Calculated properties

With PBEsol, we obtain for the Zr-Cd-Zn compound ZrCdZn<sub>2</sub> in F-43m a cell volume (16 atoms) of 277.9 Å³ and a volume per atom of 17.37 Å³.

With r²SCAN, we obtain for BCePRu<sub>2</sub> in Cmcm a cell volume of 307.3 Å³ and a number of atoms in the cell of 20.

With SCAN+rVV10, we obtain for cesium indium phosphide (Cs<sub>2</sub>InP) in Amm2 a cell volume of 326.0 Å³ and a number of formula units Z of 2.

With HSE06+D3, we obtain for Ga<sub>2</sub>PSb in I-42d a cell volume of 372.3 Å³ and a number of formula units Z of 4.

Calculations on BiGeO<sub>5</sub>Yb in Pbca with r²SCAN yield a cell volume of 882.6 Å³ and a number of formula units Z of 8.

Calculations on palladium chromium telluride (PdCr<sub>2</sub>Te<sub>4</sub>) in Fd-3m with r²SCAN yield a cell volume (56 atoms) of 1440 Å³ and a volume per atom of 25.71 Å³.

Calculations on Ta4RuAl11 in C222 with PBE yield a cell volume of 505.5 Å³ and a number of formula units Z of 2.

Calculations on the Ni-Cu-Al compound Ni<sub>2</sub>CuAl<sub>5</sub> in Imm2 with HSE06 yield a cell volume of 212.9 Å³ and a number of formula units Z of 2.

Calculations on Al<sub>6</sub>As<sub>5</sub>P in R3 with PET-OMAD-S+D3(BJ) (machine-learned potential) yield a cell volume (hexagonal axes) of 785.7 Å³ and a number of atoms in the cell of 36.

With PBEsol+D3(BJ), we obtain for In2GaP3 in P3m1 a cell volume of 138.4 Å³ and a number of formula units Z of 1.

Calculations on MnCoGe in P63/mmc with MACE-MPA-0 (machine-learned potential) yield a cell volume (Z = 2) of 75.58 Å³.

With PBEsol, we obtain for the Li-Nb-Fe-Sn compound LiNbFeSn in F-43m a cell volume (Z = 4) of 226.0 Å³.